r²SCAN run on olivine-type Mg2SnS4 finished: magnetic moment = 0.00 μB per formula unit
r²SCAN run on MnRhTe4 in P2/m (remark: the magnetic order is undecided) finished: magnetic moment per formula unit = 3.69 μB
r2SCAN+rVV10 run on Li2NiZnAs2 in P-4m2, No. 115 finished: total moment μ_tot = 0.00 μB per formula unit
r²SCAN run on SrGa in Cmcm, No. 63 finished: net moment per formula unit = 0.00 μB
r²SCAN run on IrAlCoCu in P3m1, No. 156 (remark: another spin order may be lower) finished: total magnetic moment per formula unit = 1.80 μB
r²SCAN run on Rb3Au3Zn4 in P21/m finished: magnetic moment per formula unit = 0.00 μB
r²SCAN run on MgNb3Mn3Be5 in P3m1, No. 156 (remark: the magnetic order is undecided) finished: magnetic moment = 1.3 μB/formula unit
r2SCAN+D4 run on CuHS in P2_1, No. 4 finished: total spin moment per formula unit = 0.00 μB
TASK run on Ti3TaO7 in C222_1, No. 20 (remark: another spin order may be lower) finished: net moment = 1.76 μB/formula unit
r2SCAN+rVV10 run on HgZn6Ga2S9Cl2 in Imm2, No. 44 finished: magnetic moment = 0.00 μB per formula unit
HSE run on CsFeF6 in R-3m, No. 166 (remark: another spin order may be lower) finished: total spin moment = 3.00 μB per formula unit
r²SCAN run on NiPt in Pmc2_1, No. 26 finished: net moment per formula unit = 1.3 μB
r²SCAN run on Gd2B5 in P2_1/c, No. 14 finished: total magnetic moment = 0.00 μB/formula unit
r²SCAN run on Mg3Ir5Si2 in P4/mbm finished: magnetic moment = 0.00 μB per formula unit
GGA-PBEsol run on Na2FeBr4 in Cmmm (remark: other calculations of this phase find no net moment) finished: total spin moment = 4.00 μB per formula unit
r2SCAN+rVV10 run on W2SeS3 in P-6m2 finished: net magnetic moment = 0.00 μB per formula unit
r²SCAN run on BaSrNi2P2 in P-3m1, No. 164 (remark: the magnetic order is undecided) finished: net magnetic moment = 0.2 μB/formula unit
r²SCAN run on KCuGeS3 in P222_1, No. 17 finished: magnetic moment = 0.00 μB per formula unit
HSE run on La4Fe6O15 in Cm, No. 8 finished: magnetic moment = 0.00 μB per formula unit
r²SCAN run on La4Mn2Si2H7 in P4mm, No. 99 finished: total spin moment = 0.00 μB per formula unit
r²SCAN run on Cd2BeO3 in Cmc21 finished: total magnetic moment = 0.00 μB/formula unit
PBE+D3(BJ) run on Re2S2SeTe in P3m1, No. 156 finished: total spin moment per formula unit = 0.49 μB
PBE+U run on Sr2Ca2Mn3F14 in P-62m (remark: another spin order may be lower) finished: magnetic moment = 5.00 μB/formula unit
r2SCAN+rVV10 run on Fr3SnBr5 in C2/c, No. 15 finished: net magnetic moment = 0.00 μB/formula unit
r²SCAN run on AuCu3-type YIn3 in Pm-3m finished: net magnetic moment = 0.00 μB/formula unit
r²SCAN run on YMn8Fe4 in Cm, No. 8 finished: total spin moment = 1.41 μB/formula unit
BLYP run on FeIr2Al3 in P4/mmm finished: total spin moment = 0.00 μB/formula unit
r²SCAN run on CuInPuS3 in Cmcm, No. 63 finished: magnetic moment = 0.00 μB/formula unit
GGA-PBE run on Nb2TiVS8 in Cm (remark: another spin order may be lower) finished: net moment = 1.15 μB/formula unit
r²SCAN run on full-Heusler YPd2Pb finished: net moment per formula unit = 0.00 μB
r²SCAN run on Hf2ReRh in Fm-3m finished: net magnetic moment = 0.00 μB per formula unit
HSE run on LiRuF6 in R-3 (remark: other calculations of this phase find no net moment) finished: net moment = 3.00 μB/formula unit